Computed values

[PBEsol] SrMnF6 [P312, #149]: bulk modulus = 37 GPa
[r2SCAN+U] SrFe3(PO4)3 [Imma, #74]: bulk modulus = 116 GPa
[r2SCAN] C16 Zr2Ni [I4/mcm]: bulk modulus = 123 GPa; vs expt.: bulk modulus = 119 GPa (CuAl2 (C16) type, extrapolated to 0 K)
[MACE-MPA-0+D3(BJ) (machine-learned potential)] YLuNb2O8 [P-1], 2 + 2 superlattice: bulk modulus = 153 GPa
[r2SCAN] Co2TaGa [Fm-3m, #225]: bulk modulus = 219 GPa
[r2SCAN] Cu2SCl [Pmn21, #31]: bulk modulus = 41 GPa
[r2SCAN] ZrPtSi [Pnma, #62]: bulk modulus = 196 GPa
[rev-vdW-DF2] Si2Se [P21/m, #11] (remark: doubtful: it relaxed to a cell whose proportions differ from the given one's by over 8%): bulk modulus = 39 GPa
[r2SCAN] L10 CoPt: bulk modulus = 230 GPa
[r2SCAN+rVV10] Ba5Ga2N4 [Cmce]: bulk modulus = 43 GPa
[MACE-MPA-0 (machine-learned potential)] MgGdPd4In2 [R-3m, #166]: bulk modulus = 97 GPa
[r2SCAN] Zr2RhGe2 [C2/m]: bulk modulus = 157 GPa
[PBEsol] CaInSeS [R3m, #160]: bulk modulus = 53 GPa
[r2SCAN] YTiS3 [Pnma]: bulk modulus = 86 GPa
[r2SCAN+rVV10] Ba5P2O2 [Ima2, #46]: bulk modulus = 45 GPa
[r2SCAN] cubic pyrochlore yttrium digermanate: bulk modulus = 216 GPa
[PBEsol] Sc3Y2GaN6 [P3m1, #156]: bulk modulus = 148 GPa
[r2SCAN+rVV10] C6H15N3OP2 [P-3, #147]: bulk modulus = 13 GPa
[Stillinger-Weber (force field)] CdHg5Te6 [P31m, #157]: bulk modulus = 42 GPa
[PBEsol] GaBAsSb [Pmm2, #25]: bulk modulus = 81 GPa
[r2SCAN+rVV10] Ba2Sr5Bi3P2 [I4/mmm, #139]: bulk modulus = 31 GPa
[r2SCAN+U] Ca2TiWO6 [P-1]: bulk modulus = 185 GPa
[r2SCAN] PrRu2SiC [Cmcm, #63]: bulk modulus = 184 GPa
[r2SCAN] SrNiBN [P4/nmm, #129]: bulk modulus = 115 GPa
[r2SCAN] La3RhIn5 [P-62m, #189]: bulk modulus = 64 GPa
[r2SCAN] Sc8InSe3S9 [P-3m1, #164]: bulk modulus = 27 GPa
[r2SCAN] Sc2Co3Si [P63/mmc, #194]: bulk modulus = 168 GPa
[r2SCAN+rVV10] Zn2InAsSe2 [Imm2]: bulk modulus = 63 GPa
[PET-OMAD-S (machine-learned potential)] Mg7HgO8 [Cmmm, #65]: bulk modulus = 149 GPa
[r2SCAN] Th3Al2 [P4/mbm, #127]: bulk modulus = 66 GPa
[PET-OMat-S (machine-learned potential)] TaNi3AlGa [Pmmm, #47], superlattice with 1/1 periodicity: bulk modulus = 173 GPa
[r2SCAN] DyZn3 [Pnma, #62]: bulk modulus = 82 GPa